NbMo₂BC [Cmcm] by r2SCAN => unit cell volume (20 atoms) 240.2 Å³, volume per atom 12.01 Å³
CsDy(SO₄)₂ [P3̄] by r2SCAN => unit-cell volume (12 atoms) 214.3 Å³
LiAs₃O₈ [P2₁/c] by r2SCAN+rVV10 => unit cell volume (24 atoms) 217.4 Å³, volume per atom 9.060 Å³
wurtzite ZnSe [P63mc] by SevenNet-0 (machine-learned potential) => cell volume V 94.80 Å³, number of atoms in the cell 4
MgCoNi [Imma] by revTPSS => cell volume V (12 atoms) 154.8 Å³
NaC₅H₂O₅N₃·2H₂O [P2₁/m] by HSE06 => cell volume V (Z = 2) 503.4 Å³, volume per atom 11.44 Å³
RbNaLiAsCl6 [R3] by PBEsol => unit cell volume (hexagonal axes) 848.0 Å³, number of formula units Z 3
TiSnPt₂S₈ [C2/m] by PBE => cell volume (Z = 2) 518.3 Å³, volume per atom 21.60 Å³